Calculated properties

La6LuGa (Fm-3m); DFT (PBEsol); theoretical density 7.41 g/cm^3; density of states at the Fermi level 0.95 per eV per atom
iron chloride Fe₃Cl₈ (P-3, no. 147); r2SCAN+U+rVV10; theoretical density 2.57 g/cm^3; energy above the convex hull of competing phases 66 meV atom⁻¹